DFT results

Task: estimate the r²SCAN result for silver fluoride (Ag5F8) in C2/m, #12.
Answer: calculated band gap in the semiconducting spin channel 0.58 eV

Task: estimate the r2SCAN+U shifted to the HSE06 gap result for LiMn(SO4)(OH) (lithium manganese hydroxysulfate) in P21/c, #14.
Answer: zero-frequency electronic refractive index 1.63, ε_inf 2.65, index of refraction n for 589 nm light 1.64, long-wavelength Δn 0.016, birefringence at a wavelength of 589 nm 0.015 and Abbe no. 68

Task: estimate the r²SCAN result for the W-Rh-Pd compound WRhPd in Cmcm, #63.
Answer: 5d orbital population per W atom (occupied states) 4.8, E_F-referenced center of mass of the occupied W 5d partial DOS -3.00 eV, 4d orbital population per Rh atom (occupied states) 8.2, E_F-referenced center of mass of the occupied Rh 4d partial DOS -3.18 eV, 4d orbital population per Pd atom (occupied states) 9.2 and E_F-referenced center of mass of the occupied Pd 4d partial DOS -3.64 eV

Task: estimate the r2SCAN+rVV10 result for Ag2SnTe2S in Cmc21, #36 (at 300 K).
Answer: frequency ω at which the normalized cumulative κ_L of 100 nm grains reaches 50% 22 cm⁻¹ and frequency ω at which the normalized cumulative κ_L of 100 nm grains reaches 90% 76 cm⁻¹

Task: estimate the r²SCAN result for the Ag-Au-In-Ga compound AgAu3InGa in P21/m, #11.
Answer: reflectance at 450 nm 70 %, reflectance at 550 nm 74 %, reflectance at 633 nm 77 % and reflectance at 650 nm 78 %

Task: estimate the r²SCAN result for sodium manganese antimonide (NaMnSb) in P4/nmm, #129 (at 300 K).
Answer: median free path ℓ of the phonons that carry heat 27 nm, thermal-conductivity-weighted median phonon group velocity 1.9 km s⁻¹ and κ-weighted median phonon relaxation time 13 ps

Q: What does r2SCAN+rVV10 give for I-42d SiO2(110) on Immm CsS(101), fit 4?
A: The shortest interatomic distance across the interface is 2.13 angstrom.

Task: estimate the GGA-PBEsol result for the Ti-Ir-Al compound TiIrAl3 in P3m1, #156.
Answer: electronic density of states near the Fermi level (within about 0.2 eV) 0.567 states/eV per atom, G_H 64.98 GPa, aggregate Young's modulus Y (VRH) 168.3 GPa, elastic stiffness constant C11 235.9 GPa, elastic stiffness constant C12 116.4 GPa and elastic stiffness constant C13 66.62 GPa

Q: What does r2SCAN+D3(BJ) give for In5GaSe3S3 in P3m1, #156 (+1.5% biaxial strain in the (0001) plane)?
A: The lowest optical-branch frequency at the BZ center (negative for an imaginary mode) is 16.18 cm⁻¹.

Task: estimate the PET-OMAD-S (machine-learned potential) result for Sc4TiVNi6 in C2/m (at 10 GPa).
Answer: lowest optical-branch frequency at the BZ center (negative for an imaginary mode) 63.80 cm⁻¹

Task: estimate the r²SCAN result for Pd6Pt2Cu in C2/m.
Answer: hyperbolic spectral bandwidth Δ(ħω) 0.00 eV and average imaginary part of the interband relative permittivity (800–2500 nm) 52

Task: estimate the r2SCAN+rVV10 result for TlHg6Se4Br5 in I4/m.
Answer: NN Hg–Se separation 2.52 angstrom, NN Hg–Br separation 2.87 angstrom and NN Tl–Br separation 3.38 angstrom